* CuKSe<sub>3</sub>Zr [Cmcm], nitrogen at the selenium position, Wyckoff position 8f (0, 0.38, 0.55), at the chemical potential limit most favorable to the defect: r2SCAN with HSE06 band edges formation energy (E<sub>F</sub> = E<sub>g</sub>/2) 0.97 eV
* ScSb3Te6 [R-3m], Te vacancy, site 6c at 0 0 0.21, in the growth that favours it most: r2SCAN+rVV10 with HSE06 band edges (remark: further charges may be stable) formation energy (E<sub>F</sub> = E<sub>g</sub>/2) 1.17 eV
* Ag<sub>2</sub>Se<sub>3</sub>Sn [Imm2], selenium-on-tin antisite, growth conditions most conducive to defect formation: r2SCAN+rVV10 with HSE06 band edges formation energy (E<sub>F</sub> = E<sub>g</sub>/2) 0.90 eV
* TbBi2O4Br [P4/mmm], O vacancy, in the growth that favours it most: r2SCAN with HSE06 band edges (remark: further charges may be stable) formation energy (E<sub>F</sub> = E<sub>g</sub>/2) -0.57 eV
* ZrCoBi [F-43m], interstitial H, in the growth that favours it most: r2SCAN with HSE06 band edges (remark: further charges may be stable) formation energy (E<sub>F</sub> = E<sub>g</sub>/2) 1.09 eV
* O<sub>3</sub>SiSr [Pm-3m], phosphorus at the silicon position, growth conditions most conducive to defect formation: r2SCAN with HSE06 band edges formation energy (E<sub>F</sub> = E<sub>g</sub>/2) 2.43 eV
* Cu<sub>2</sub>O<sub>4</sub>Sr [I4<sub>1</sub>/a], yttrium at the strontium position, chemical potential limit: equilibrium with host decomposition phases: r2SCAN with HSE06 band edges (remark: further charges may be stable) formation energy (E<sub>F</sub> = E<sub>g</sub>/2) -0.59 eV
* CaGe<sub>4</sub>O<sub>9</sub> [C2], hydrogen interstitial defect, growth conditions most conducive to defect formation: r2SCAN with HSE06 band edges formation energy (E<sub>F</sub> = E<sub>g</sub>/2) -0.01 eV
* As<sub>4</sub>In<sub>2</sub>MgSn [I-42m], missing tin atom, growth conditions most conducive to defect formation: r2SCAN+rVV10 with HSE06 band edges formation energy (E<sub>F</sub> = E<sub>g</sub>/2) 2.36 eV
* O<sub>3</sub>SrTi [Imma], oxygen interstitial, growth conditions most conducive to defect formation: r2SCAN with HSE06 band edges (remark: further charges may be stable; By its imaginary polar vibration the perfect crystal would distort at 0 K, and these numbers are for the undistorted form) formation energy (E<sub>F</sub> = E<sub>g</sub>/2) 2.83 eV
* GaS<sub>6</sub>Y<sub>3</sub> [Cmc2<sub>1</sub>], yttrium-on-gallium antisite, growth conditions most conducive to defect formation: r2SCAN with HSE06 band edges formation energy (E<sub>F</sub> = E<sub>g</sub>/2) 1.43 eV
* BiBrCdS<sub>2</sub> [C2/m], nitrogen at the sulfur position, Wyckoff position 4i (0.08, 0, 0.76), at the chemical potential limit that most favours the defect: r2SCAN with HSE06 band edges (remark: further charges may be stable) formation energy (E<sub>F</sub> = E<sub>g</sub>/2) 2.73 eV
* ClGaTe [Pnnm], tellurium interstitial, growth conditions most conducive to defect formation: r2SCAN+rVV10 with HSE06 band edges (remark: further charges may be stable) formation energy (E<sub>F</sub> = E<sub>g</sub>/2) 1.80 eV
* As<sub>3</sub>Ga<sub>4</sub>Sb [P-43m], arsenic interstitial, growth conditions most conducive to defect formation: r2SCAN+rVV10 with HSE06 band edges formation energy (E<sub>F</sub> = E<sub>g</sub>/2) 3.38 eV
* BeHgS<sub>2</sub> [Pna2<sub>1</sub>], mercury interstitial, growth conditions most conducive to defect formation: r2SCAN with HSE06 band edges formation energy (E<sub>F</sub> = E<sub>g</sub>/2) 2.17 eV
* alpha-AsGaO<sub>4</sub>, erbium at the gallium position, growth conditions most conducive to defect formation: r2SCAN with HSE06 band edges formation energy (E<sub>F</sub> = E<sub>g</sub>/2) 1.74 eV
* GeO<sub>4</sub>Sn [Cmmm], oxygen interstitial, growth conditions most conducive to defect formation: r2SCAN with HSE06 band edges (remark: further charges may be stable) formation energy (E<sub>F</sub> = E<sub>g</sub>/2) 3.38 eV
* Lu(SeO3)F [P21/m], interstitial H, in the growth that favours it most: r2SCAN with HSE06 band edges formation energy (E<sub>F</sub> = E<sub>g</sub>/2) 1.33 eV
* La<sub>2</sub>O<sub>2</sub>Te [I4/mmm], hydrogen interstitial defect, growth conditions most conducive to defect formation: r2SCAN with HSE06 band edges formation energy (E<sub>F</sub> = E<sub>g</sub>/2) 1.55 eV
* zinc-blende MgSe [F-43m], bromine at the selenium position, growth conditions most conducive to defect formation: r2SCAN+rVV10 with HSE06 band edges formation energy (E<sub>F</sub> = E<sub>g</sub>/2) -0.27 eV
* AlN [Fm-3m], interstitial N, in the growth that favours it most: r2SCAN with HSE06 band edges formation energy (E<sub>F</sub> = E<sub>g</sub>/2) 5.92 eV
* rocksaline MgMoN<sub>2</sub>, nitrogen interstitial, growth conditions most conducive to defect formation: r2SCAN with HSE06 band edges (remark: further charges may be stable) formation energy (E<sub>F</sub> = E<sub>g</sub>/2) 5.77 eV
* Ag<sub>6</sub>O<sub>20</sub>Te<sub>4</sub>W<sub>3</sub> [C2/c], hydrogen interstitial defect, chemical potential limit: equilibrium with host decomposition phases: r2SCAN with HSE06 band edges formation energy (E<sub>F</sub> = E<sub>g</sub>/2) 0.77 eV
* Ag<sub>2</sub>BeS<sub>4</sub>Sn [I-4], fluorine at the sulfur position, growth conditions most conducive to defect formation: r2SCAN with HSE06 band edges formation energy (E<sub>F</sub> = E<sub>g</sub>/2) 1.82 eV
* beta-GeS2 [P21/c], As on Ge's site, site 4e at 0.34 0.5 0.7, in the growth that favours it most: r2SCAN+rVV10 with HSE06 band edges formation energy (E<sub>F</sub> = E<sub>g</sub>/2) 1.00 eV
* Na<sub>8</sub>O<sub>18</sub>Si<sub>7</sub> [R-3m], missing oxygen atom, 18h position, fractional coordinates 0.08, 0.92, 0.09, optimal growth conditions for forming this defect: r2SCAN with HSE06 band edges (remark: The perfect crystal gains by a distortion that a defect or a carrier set off in another calculation, so it is probably unstable at 0 K, and these numbers are for the undistorted form) formation energy (E<sub>F</sub> = E<sub>g</sub>/2) 1.43 eV
* CuGaMg<sub>2</sub>Se<sub>4</sub> [I-42m], missing magnesium atom, growth conditions most conducive to defect formation: r2SCAN with HSE06 band edges (remark: further charges may be stable) formation energy (E<sub>F</sub> = E<sub>g</sub>/2) 0.91 eV
* MgO, chlorine at the oxygen position, growth conditions most conducive to defect formation: r2SCAN with HSE06 band edges (remark: further charges may be stable) formation energy (E<sub>F</sub> = E<sub>g</sub>/2) 1.78 eV
* Mg<sub>3</sub>SeTe<sub>2</sub> [Cc], selenium interstitial, growth conditions most conducive to defect formation: r2SCAN+rVV10 with HSE06 band edges formation energy (E<sub>F</sub> = E<sub>g</sub>/2) 2.00 eV
* AsBaLi [P-6m2], lithium interstitial, growth conditions most conducive to defect formation: r2SCAN+rVV10 with HSE06 band edges (remark: further charges may be stable) formation energy (E<sub>F</sub> = E<sub>g</sub>/2) 0.72 eV
* O<sub>6</sub>Pt<sub>3</sub>Zn [Cmmm], carbon at the oxygen position, lattice site 8p, (x, y, z) = (0.21, 0.37, 0), equilibrated with the compound's predicted decomposition products: r2SCAN with HSE06 band edges (remark: further charges may be stable) formation energy (E<sub>F</sub> = E<sub>g</sub>/2) 4.40 eV